First-principles data

orthorhombic dicalcium silicide, negative charge carriers (e⁻) | HSE06 + SOC | S at carrier concentration 1e+18 cm⁻³ and T = 900 K -383 uV/K | S at carrier concentration 1e+19 cm⁻³ and T = 900 K -396 uV/K | S at carrier concentration 1e+20 cm⁻³ and T = 900 K -229 uV/K | S at carrier concentration 1e+21 cm⁻³ and T = 900 K -107 uV/K
InSeS in P2_1/c, #14, negative charge carriers (e⁻) | HSE06 + SOC | S at carrier concentration 1e+18 cm⁻³ and T = 900 K -624 uV/K | S at carrier concentration 1e+19 cm⁻³ and T = 900 K -426 uV/K | S at carrier concentration 1e+20 cm⁻³ and T = 900 K -234 uV/K | S at carrier concentration 1e+21 cm⁻³ and T = 900 K -74 uV/K
orthorhombic SiP2 in Pbam, electrons | HSE06 + SOC | S at carrier concentration 1e+18 cm⁻³ and T = 900 K -714 uV/K | S at carrier concentration 1e+19 cm⁻³ and T = 900 K -515 uV/K | S at carrier concentration 1e+20 cm⁻³ and T = 900 K -320 uV/K | S at carrier concentration 1e+21 cm⁻³ and T = 900 K -138 uV/K
Ho2O2(CN2) in P-3m1, holes | r2SCAN + SOC | S at carrier concentration 1e+18 cm⁻³ and T = 900 K 837 uV/K | S at carrier concentration 1e+19 cm⁻³ and T = 900 K 639 uV/K | S at carrier concentration 1e+20 cm⁻³ and T = 900 K 441 uV/K | S at carrier concentration 1e+21 cm⁻³ and T = 900 K 244 uV/K